Computed values

Formula & Functional & Result \\
\hline
Si with 10% Ge, doped with 10^19.15 cm⁻³ Ga, grown at 800 °C & VASP (PBEsol with hybrid band edges) & log10 of the hole concentration in cm⁻³ 19.15; decimal logarithm of the compensation charge density in cm⁻³ 13; solute supersaturation Δμ -0.105 eV \\
Zn-doped (10^18.93 cm⁻³) AlAs alloyed with 40% AlSb and grown at 750 °C with an anion share of 0.5 & VASP (PBEsol with hybrid band edges) & log10 of the hole concentration in cm⁻³ 18.51; acceptor depth 0.0701 eV; solute supersaturation Δμ -0.0360 eV \\
Ge grown at 650 °C and doped with Ga to 10^20 cm⁻³ & VASP (PBEsol with hybrid band edges) & log10 of the hole concentration in cm⁻³ 20.00; decimal logarithm of the compensation charge density in cm⁻³ 12.17 \\
GaAs, doped with 10^17.05 cm⁻³ Be, grown at 800 °C with anion share 0.7 & VASP (PBEsol with hybrid band edges) & log10 of the hole concentration in cm⁻³ 17.02; acceptor depth 0.0202 eV; log10 of the solid solubility limit in atoms/cm³ 20.27; solute supersaturation Δμ -1.36 eV \\